When Y8Sn5Bi (I-4) is calculated with r2SCAN, the ħω_p is 1.31 eV, the root-mean-square Fermi velocity is 1.70 ×10⁵ m/s, the electrical resistivity times electron MFP is 52.4 ×10⁻¹⁶ Ω m², the ω$_{p}$,min is 1.27 eV, the maximum Drude plasma frequency is 1.40 eV and the ρλ along the most favorable axis is 46.6 ×10⁻¹⁶ Ω m².
When phosphorus substituting for nitrogen in Sr$_{2}$CrN$_{3}$ (P-1) (2i site at (0.13, 0.35, 0.74)) is calculated with r2SCAN with HSE06 band edges, the number of unpaired electrons in the 0 charge state is 0.00 and the number of unpaired electrons in the -1 charge state is 1.